Simulation summary

PBEsol gives Ag2 Cu1 S3 Se1 V1 (#8) a conventional cell volume of 374.4 Å³, a number of atoms in the cell of 16 and a volume per atom of 23.40 Å³.

r2SCAN predicts that Ag1 Pd1 (#141) has a conventional cell volume of 128.0 Å³ and a number of atoms in the cell of 8.

r²SCAN+rVV10 gives F6 Pb1 Zn1 (#148) a conventional cell volume (hexagonal axes, Z = 3) of 318.7 Å³.

r²SCAN+rVV10 gives Rb (P63/mmc) a conventional cell volume (10 atoms) of 923.3 Å³ and a volume per atom of 92.33 Å³.

r2SCAN predicts that Ca2 Cu1 Pd2 (#43) has a conventional cell volume (Z = 8) of 826.3 Å³.

PBEsol gives Ca1 Co2 Y2 (#166) a conventional cell volume (hexagonal axes) of 381.4 Å³ and a number of atoms in the cell of 15.

PBEsol predicts that Cu2 In2 Sb1 (#12) has a conventional cell volume (10 atoms) of 201.7 Å³ and a volume per atom of 20.17 Å³.

HSEsol gives Li2ZnSnSe4 (Pc) a conventional cell volume (Z = 2) of 387.7 Å³ and a volume per atom of 24.23 Å³.

PBEsol gives Ag1 Mg1 Pd1 Zr1 (#216) a conventional cell volume of 283.6 Å³ and a number of atoms in the cell of 16.

r²SCAN+U predicts that Cr1 Cu1 Ni1 O4 (#74) has a conventional cell volume of 279.4 Å³ and a number of formula units Z of 4.

PET-OMat-S (machine-learned potential) gives Ba1 Ir2 Sb2 (#139) a conventional cell volume (Z = 2) of 256.9 Å³.

r2SCAN predicts that Ni2VSe4 (C2/m) has a conventional cell volume (14 atoms) of 251.6 Å³ and a volume per atom of 17.97 Å³.

PBEsol gives Ge1 Si1 Ti1 V1 (#35) a conventional cell volume (Z = 2) of 112.6 Å³.

PBEsol predicts that Li4Fe4P2SbAs (I4mm) has a conventional cell volume of 344.5 Å³ and a number of atoms in the cell of 24.

HSE06 predicts that Al1 As1 P1 Sb1 (#160) has a conventional cell volume (hexagonal axes, Z = 6) of 647.4 Å³ and a volume per atom of 26.97 Å³.

LDA predicts that InGaPBi (Pmm2) has a conventional cell volume (4 atoms) of 109.3 Å³.

EAM (force field) gives Zr4NiCu (P4/mcc) a conventional cell volume of 215.3 Å³, a number of atoms in the cell of 12 and a volume per atom of 17.94 Å³.

PET-OMat-S (machine-learned potential) predicts that Fe3PtNi2 (P3m1) has a conventional cell volume (Z = 1) of 74.20 Å³.

MACE-MPA-0 (machine-learned potential) predicts that TiWNbCo9 (P4mm) has a conventional cell volume (12 atoms) of 142.6 Å³ and a volume per atom of 11.89 Å³.

PBEsol predicts that Al2 As2 Ga1 P1 (#156) has a conventional cell volume (Z = 1) of 131.9 Å³.

r2SCAN gives Sr4Zn3Si (Pmm2) a conventional cell volume (8 atoms) of 245.1 Å³.

MACE-MPA-0 (a learned potential that was trained on PBE), at its own relaxed structure and not DFT's gives Heusler Co2TiGa a conventional cell volume (Z = 4) of 197.4 Å³.

r²SCAN+SOC predicts that HgZn3STe3 (R3m) has a conventional cell volume (hexagonal axes, 24 atoms) of 666.8 Å³.

MEAM (force field) predicts that Ni1 Pt1 (#141) has a conventional cell volume of 104.4 Å³, a number of formula units Z of 4 and a volume per atom of 13.06 Å³.

PBEsol gives Bi2 Li2 O4 Se2 Zr1 (#139) a conventional cell volume of 336.7 Å³ and a number of atoms in the cell of 22.

PBEsol gives As1 K2 P1 Pb2 (#160) a conventional cell volume (hexagonal axes) of 572.3 Å³ and a number of formula units Z of 3.

r2SCAN gives Al2 Ge1 Mg1 O6 (#148) a conventional cell volume (hexagonal axes, 60 atoms) of 544.8 Å³ and a volume per atom of 9.080 Å³.

PBEsol predicts that Nb1 O12 Sr4 Ta1 Ti2 (#139) has a conventional cell volume of 498.6 Å³ and a number of atoms in the cell of 40.

BLYP predicts that Ba1 O12 Sm2 Ti4 (#6) has a conventional cell volume (Z = 9) of 2245 Å³ and a volume per atom of 13.13 Å³.

PBEsol predicts that Ag1 Au2 I4 (#5) has a conventional cell volume (14 atoms) of 465.1 Å³.

r²SCAN+rVV10 gives Cu1 In1 Se2 Te1 Zr1 (#63) a conventional cell volume (Z = 4) of 597.8 Å³ and a volume per atom of 24.91 Å³.

PET-OMat-S (machine-learned potential) predicts that In4P2AsSb (P3m1) has a conventional cell volume of 237.3 Å³ and a number of formula units Z of 1.